Computed values

HSE06 run on Sc6S2OSe6 (space group Imm2), -3.6% biaxial strain in the (001) plane finished: maximum first-shell bond length around scandium = 2.591 Å, relative change in the (001) interplanar spacing = 4.683 %
r²SCAN run on Sc4Bi3Se (space group Cmmm), at 1.5 GPa finished: maximum first-shell bond length around scandium = 2.997 Å, relative change in volume ΔV/V0 = -2.116 %